{"formula": "corundum-type titanium(III) oxide", "xc": "DFT-LDA", "unit-cell volume (hexagonal axes, Z = 6) [Å³]": 298.7, "volume per atom [Å³]": 9.955}
{"formula": "Mn2Ga2Si", "sg": "No. 164", "xc": "DFT-LDA", "volume of the conventional unit cell (5 atoms) [Å³]": 66.70, "volume per atom [Å³]": 13.34}
{"formula": "Mg3Cu2In", "sg": "No. 123", "xc": "GGA-PBEsol", "unit cell volume [Å³]": 105.2, "number of atoms in the cell": 6, "volume per atom [Å³]": 17.53}
{"formula": "ZrTi5C6", "sg": "No. 12", "xc": "r²SCAN", "volume of the unit cell (24 atoms) [Å³]": 255.7}
{"formula": "C10H10O4Se2", "sg": "No. 2", "xc": "rVV10", "unit cell volume [Å³]": 267.9, "number of formula units Z": 1}
{"formula": "TaNi3", "sg": "P21/m", "xc": "PET-OMATPES (a learned potential that was trained on r2SCAN), at its own relaxed structure and not DFT's", "unit cell volume [Å³]": 192.3, "number of formula units Z": 4}
{"formula": "HfGe5N8", "sg": "No. 216", "xc": "SevenNet-0 (machine-learned potential)", "unit cell volume [Å³]": 609.4, "number of formula units Z": 4}
{"formula": "HgZn3S2Se2", "sg": "No. 160", "xc": "MACE-MPA-0 (machine-learned potential)", "cell volume V (hexagonal axes, 24 atoms) [Å³]": 562.2}